We ran DFT (r2SCAN) on RbAgPtF<sub>6</sub> (P312, no. 149) and found that its ΔE<sub>hull</sub> is 28 meV/atom, its cohesive energy is 3.51 eV/atom, its mass per unit volume is 4.80 g/cc and its formation enthalpy with spin-orbit coupling is -1.908 eV/atom.
We ran DFT (r2SCAN) on K<sub>2</sub>Ca<sub>4</sub>USi<sub>4</sub>O<sub>16</sub> (P-1, no. 2) and found that its net magnetic moment μ is 0.0 μB/atom.
When BaFeAm<sub>2</sub>S<sub>5</sub> (I4/mcm, no. 140) is calculated with DFT (r2SCAN), the DOS(E<sub>F</sub>) (with SOC) is 0.91 per eV per atom.
When Mg<sub>2</sub>ScTaO<sub>6</sub> (R3, no. 146) (at 300 K) is calculated with DFT (r2SCAN), the median heat-carrier MFP is 71 nm, the median velocity of the phonons responsible for heat conduction is 3.8 km s⁻¹ and the median lifetime of heat-carrying phonons is 13 ps.
We ran DFT (r2SCAN) on Ti<sub>3</sub>O<sub>3</sub>N<sub>2</sub> (Cmcm, no. 63) (at 600 K) and found that its force from third-order IFCs as % of that from second-order IFCs at classical thermal displacements is 18, its percentage contribution of four-phonon processes to the scattering of heat-carrying phonons is 14 and its percent of lattice heat conduction due to interband phonon tunneling is 20.
When SrMgPd2Hg (I-4m2) is calculated with hybrid DFT (HSE06), the density of states within about 0.2 eV of the Fermi energy is 0.303 states/eV per atom.
We ran r2SCAN+rVV10 on Ba<sub>3</sub>GaAs<sub>3</sub> (Pnma, no. 62) and found that its electron mass parallel to the b-axis is 0.42 m_e, its conduction-band effective mass along a is 0.71 m_e and its m<sub>e</sub>* along c is 3.7 m_e.
We ran PBE0 on tungsten oxytetrachloride (I4, no. 79) (remark: without LO-TO splitting) and found that its highest-frequency Γ mode without LO–TO splitting is 897 cm^-1.
We ran r2SCAN+rVV10 on In<sub>2</sub>SnBr<sub>2</sub>Cl<sub>2</sub> (C2/m, no. 12) and found that its formation energy from the elements is -0.9 eV/atom.
We ran HSE06+BSE on C<sub>10</sub>H<sub>14</sub>O<sub>4</sub>Pt (P-1, no. 2) (at 2 GPa) and found that its excitation energy of the lowest-lying bright excitonic state is 2.909 eV.
When AlPbO<sub>3</sub> (P-31m, no. 162) is calculated with hybrid DFT (HSE06) (remark: doubtful: it includes the strain energy of another functional's geometry), the formation energy from the elements is -1.9 eV/atom.
We ran DFT (r2SCAN) on Ag<sub>12</sub>TeO<sub>7</sub> (R-3, no. 148) and found that its free-carrier plasma frequency is 2.05 eV, its root-mean-square Fermi velocity is 3.22 ×10⁵ m/s, its ρλ is 39.0 ×10⁻¹⁶ Ω m², its smallest intraband plasma frequency is 2.03 eV, its ω<sub>p</sub>,max is 2.08 eV and its ρ<sub>0λ</sub> along the best axis is 38.9 ×10⁻¹⁶ Ω m².
When MnCrCl<sub>6</sub> (C2, no. 5) is calculated with r2SCAN+U+rVV10, the largest on-site spin moment (sphere-integrated) is 3.79 μB.
We ran DFT (r2SCAN) on antimony oxychloride (P2<sub>1</sub>/c, no. 14) and found that its dE_g/dP is -39.3 meV/GPa, its computed hydrostatic deformation potential of the gap (dE_g/dlnV) is 0.62 eV, its computed slope of the minimum direct gap vs. ln(V/V<sub>0</sub>) is 0.41 eV and its bulk modulus (K) is 15.9 GPa.
We ran DFT (r2SCAN) on MgCu2Au8 (C2/m) and found that its formation energy from the elements is -0.2 eV/atom.
When WCo<sub>2</sub>Ni (P4/mmm, no. 123) is calculated with DFT (r2SCAN), the DOS(E<sub>F</sub>) (with SOC) is 0.45 per eV per atom and the SOC-corrected cohesive energy is 5.23 eV/atom.
When Ti<sub>11</sub>Co<sub>4</sub>Pt<sub>9</sub> (P2/m, no. 10) is calculated with DFT (r2SCAN), the saturation magnetisation μ_0M_s is 0.075 T and the spin polarization ratio at the Fermi level is 7 %.
We ran DFT (r2SCAN) on Zr2Ni2AlBi (I-42d) and found that its in-plane (ab) hole effective mass is 1.8 m_e and its hole effective mass along the c axis is 3.0 m_e.
We ran r2SCAN+rVV10 on a film of Li<sub>2</sub>PdO<sub>2</sub>(011) (Immm) on tungsten diselenide (0001) (P6<sub>3</sub>/mmc) and found that its interfacial work of separation is 0.438 J/m², its shortest interfacial contact distance is 2.65 Å and its interface dipole is -0.301 eV.
We ran DFT (r2SCAN) on Y<sub>2</sub>Ir<sub>4</sub>Ga<sub>3</sub>Ge (P-4m2, no. 115) and found that its bulk modulus B is 159 GPa.
We ran DFT (LDA) on HgPbSe<sub>2</sub> (P-4m2, no. 115) and found that its average volume per atom is 33 Å³/atom.
We ran DFT (r2SCAN) on Rb<sub>2</sub>C<sub>3</sub>O<sub>3</sub>N<sub>3</sub>H (Cmcm, no. 63) and found that its rubidium electric field gradient (V<sub>zz</sub>) is 1.52 ×10²¹ V/m², its EFG asymmetry (Rb) is 0.99, its Rb quadrupolar coupling constant C<sub>Q</sub> (absolute value) is 4.92 MHz, its maximum rubidium nuclear quadrupole resonance (NQR) frequency is 2.83 MHz, its hydrogen electric field gradient (V<sub>zz</sub>) is 3.05 ×10²¹ V/m² and its EFG asymmetry (H) is 0.17.
When NbWSSe<sub>3</sub> (P3m1, no. 156) (at 2 GPa) is calculated with r2SCAN+D3(BJ), the unit cell dimension a is 3.316 Å, the c is 12.47 Å, the mass per unit volume is 7.631 g/cc, the avg. NN distance r<sub>NN</sub> is 2.513 Å, the d<sub>min</sub>(S–first shell) is 2.426 Å and the largest S–ligand distance in the first coordination shell is 2.426 Å.
We ran HSEsol on Na<sub>3</sub>LiF<sub>4</sub> (Pm-3m, no. 221) and found that its computed minimum vertical gap between the valence and conduction bands is 8.94 eV, its mass per unit volume is 2.82 g/cc and its energy relative to the most stable decomposition products is 55 meV/atom.
When La5PdSe8 (I-4) is calculated with r2SCAN+rVV10 shifted to the HSE06 gap, the n(E ⊥ c) at 589 nm is 3.07 and the refractive index along the c axis at 589 nm is 2.99.
When BaCa<sub>5</sub>Te<sub>6</sub> (C2/m, no. 12) is calculated with r2SCAN+rVV10, the electron effective mass m* is 0.38 m_e.
We ran DFT (r2SCAN) on Sc3P2S (Immm) and found that its average Bader volume of Sc is 10.5 Å3, its average Bader volume of P is 26.9 Å3 and its average Bader volume of S is 25.1 Å3.
We ran DFT (r2SCAN) on TiRhCu (C2/c, no. 15) and found that its interband imaginary permittivity ε″ at 0.5 eV is 31, its interband imaginary permittivity ε″ at 0.75 eV is 35, its interband imaginary permittivity ε″ at 1 eV is 32, its interband imaginary permittivity ε″ at 1.25 eV is 24, its interband imaginary permittivity ε″ at 1.5 eV is 24 and its interband imaginary permittivity ε″ at 2 eV is 29.
We ran DFT (r2SCAN) on alpha-AgI<sub>3</sub>O<sub>8</sub> and found that its ΔE(VB1–VB2) is 0.00 eV.
We ran Boltzmann equation in r2SCAN on Th2S3-type titanium(III) oxide (Pnma, no. 62) and found that its fractional contribution of intermode tunnelling to κ<sub>ph</sub> at T = 300 K from the phonon Boltzmann equation in r2SCAN is 2.13 %, its lattice thermal conductivity anisotropy ratio κ<sub>max</sub>/κ<sub>min</sub> at 300 K (BTE, r2SCAN) is 1.85, its lattice contribution to the thermal conductivity along the least conducting axis at 300 K, calculated by solving the BTE with the r²SCAN functional is 14.12 W m-1 K-1, its mean relative spectral width of the phonon modes at 300 K from Boltzmann transport theory at the r²SCAN level is 0.63 % and its average κ<sub>L</sub> (r2SCAN, 300 K) is 18.7 W m-1 K-1. As measured, Ti2O3 (corundum type, R-3c) has a thermal conductivity of 4.4 W/(m K) (298 K, lattice part).
We ran DFT (r2SCAN) on ScFeRuSi<sub>2</sub> (I-4m2, no. 119) and found that its C<sub>abs</sub>/V of a small sphere in water (400–700 nm) is 16 μm²/μm³ and its C<sub>abs</sub>/V of a small sphere in water (700–1350 nm) is 4.7 μm²/μm³.
We ran DFT (r2SCAN) on Sc<sub>3</sub>Se<sub>4</sub> (C2/m, no. 12) and found that its formation energy from the elements is -2.0 eV/atom.